[r2SCAN] tetragonal EuNi2Si2 (I4/mmm): net magnetic moment = 0.00 μB per formula unit